Crystal, Space group, Functional, Result
Cs2SnF6, #164, r2SCAN meta-GGA, gap slope with pressure 89.9 meV/GPa; computed gap slope with log volume -2.21 eV; computed least direct gap slope with log volume -2.27 eV; hydrostatic bulk modulus 24.6 GPa
La2CrSbO7, #74, r2SCAN+U, gap slope with pressure 17.0 meV/GPa; computed gap slope with log volume -2.99 eV; computed least direct gap slope with log volume -3.14 eV; log moment slope with log volume 0.20; hydrostatic bulk modulus 175 GPa